According to r2SCAN meta-GGA, Ru<sub>2</sub>Si (Pnma) has a resistivity at 300 K of 39 μΩ cm.

According to DFT (PBEsol), MnP-type NiSi (-3% uniaxial deformation along [001], cell otherwise fixed) has a resistivity at 300 K of 8 μΩ cm. Measurements on unstrained NiSi (Pnma) find a resistivity of 14 μΩ cm.

At the PBEsol + SOC level, BiAg<sub>3</sub>Se<sub>4</sub> (I-42m) shows a resistivity at 300 K of 120 μΩ cm.

According to DFT (PBEsol), GaRh<sub>6</sub>Hf (P4/mmm) has a resistivity at 300 K of 23 μΩ cm.

According to PBEsol + SOC, D023 Al<sub>3</sub>Hf has a resistivity at 300 K of 12 μΩ cm. Experimentally, it has a resistivity of 16.8 μΩ cm (293 K).

According to DFT (PBEsol), Ti<sub>4</sub>C<sub>2</sub>SiSn (P-6m2) has a resistivity at 300 K of 18 μΩ cm.

At the r2SCAN meta-GGA level, WVNb (P3m1) shows a resistivity at 300 K of 16 μΩ cm.

At the r2SCAN meta-GGA level, Sc3ZnGa2 (P4/mmm) shows a resistivity at 300 K of 24 μΩ cm.

According to r2SCAN meta-GGA, AuPtPdHf (I-4m2) has a resistivity at 300 K of 8 μΩ cm.

According to DFT (PBEsol), Al<sub>3</sub>Ru<sub>4</sub>Fe (P4/mmm) has a resistivity at 300 K of 15 μΩ cm.

According to DFT (PBEsol), Pt (Fm-3m) (+2% [111] uniaxial strain) has a resistivity at 300 K of 8 μΩ cm. Experiment gives unstrained Pt (Fm-3m) a resistivity of 10.7 μΩ cm (bulk value).

According to DFT (PBEsol), V<sub>2</sub>Nb<sub>2</sub>CN<sub>3</sub> (P3m1) has a resistivity at 300 K of 49 μΩ cm.

At the r2SCAN meta-GGA level, Sn<sub>2</sub>Ag<sub>3</sub>Au<sub>3</sub> (P-6m2) shows a resistivity at 300 K of 22 μΩ cm.

At the DFT (PBEsol) level, AlTiHf<sub>2</sub> (P4/mmm) shows a resistivity at 300 K of 39 μΩ cm.